r2SCAN+U gives the rubidium nickel iron oxide Rb₂NiFeO₄ (space group C2, monoclinic) a volume of the conventional unit cell of 528.3 Å³ and a number of atoms in the cell of 32.